Simulation summary

When PbMgZnN2 [P2/c] is calculated with PBE, the volume of the unit cell (Z = 4) is 291.8 Å³. When NbRu2Mo3 [Amm2, #38] is calculated with PET-OMAD-S (machine-learned potential), the volume of the unit cell is 181.1 Å³ and the number of formula units Z is 2. We ran WC on Mg2Ru3In [Cmmm, #65] and found that its volume of the unit cell is 187.0 Å³ and its number of atoms in the cell is 12. We ran vdW-DF2 on Zr2IClBr4 [Amm2, #38] and found that its volume of the unit cell is 548.1 Å³ and its number of formula units Z is 2.